r²SCAN run on rhombohedral CaScB2O6 (#148) finished: conventional cell volume (hexagonal axes) = 339.0 Å³, number of formula units Z = 3
r²SCAN run on orthorhombic Co4KSe4 (#65) finished: unit cell volume (Z = 2) = 412.9 Å³
PET-MAD-S 1.6 (machine-learned potential) run on cubic InAt (#225) finished: volume of the conventional unit cell (Z = 4) = 344.7 Å³
MACE-MPA-0 (machine-learned potential) run on tetragonal W2BiAuO8 (#82) finished: conventional cell volume (Z = 2) = 345.5 Å³
PBEsol run on monoclinic ordered Hf0.5Ti2.5C (#6) finished: volume of the conventional unit cell (8 atoms) = 118.7 Å³
PBEsol run on tetragonal GaInPt4Hf4Sb2 (#82) finished: cell volume (24 atoms) = 490.9 Å³
HSE06 run on monoclinic Ta4AlGd3O12 (#6) finished: unit-cell volume = 246.2 Å³, number of formula units Z = 1
PET-OMat-S (machine-learned potential) run on tetragonal IrRu2Si3 (#123) finished: cell volume = 77.91 Å³, number of formula units Z = 1
PBEsol run on hcp Li finished: volume of the conventional unit cell = 40.45 Å³, number of atoms in the cell = 2
SevenNet-0 (machine-learned potential) run on tetragonal Hf2N2O (#139) finished: volume of the unit cell = 174.1 Å³, number of atoms in the cell = 10, volume per atom = 17.41 Å³
r²SCAN run on hexagonal GaW4C2As (#187) finished: unit cell volume (Z = 1) = 107.0 Å³, volume per atom = 13.38 Å³
SevenNet-0 (machine-learned potential) run on CoNi2InSb (P-6m2) finished: unit cell volume (5 atoms) = 78.47 Å³
PBEsol run on hexagonal CdPd2 (#194) finished: cell volume (Z = 2) = 96.82 Å³
HSE06 run on tetragonal BiNaF4 (#141) finished: cell volume V (Z = 4) = 346.6 Å³
PBEsol run on cubic AlPdHf (#216) finished: unit cell volume = 231.5 Å³, number of atoms in the cell = 12
PBE run on Cs2AuSn (I-42m) finished: unit cell volume (Z = 8) = 1755 Å³
rSCAN run on rhombohedral LuLaS2 (#160) finished: cell volume V (hexagonal axes, 12 atoms) = 272.4 Å³
r2SCAN+rVV10 run on orthorhombic Cu2SiSeS2 (#44) finished: cell volume (Z = 2) = 219.7 Å³, volume per atom = 18.31 Å³
optB88-vdW run on tetragonal TiTaSi (#139) finished: volume of the conventional unit cell (12 atoms) = 188.9 Å³
r²SCAN run on rhombohedral Mg3TeO6 (#146) finished: unit cell volume (hexagonal axes) = 317.4 Å³, number of atoms in the cell = 30
r2SCAN+rVV10 run on monoclinic BeCs2SiO4 (#8) finished: unit cell volume (16 atoms) = 284.2 Å³
r2SCAN+U run on orthorhombic Mg2TiO5B (#55) finished: unit cell volume = 351.0 Å³, number of formula units Z = 4
r²SCAN run on stannite ZnCu2SiSe4 finished: volume of the unit cell = 337.9 Å³, number of formula units Z = 2
r²SCAN run on rhombohedral NaIF6 (#148) finished: cell volume V (hexagonal axes, 24 atoms) = 382.6 Å³, volume per atom = 15.94 Å³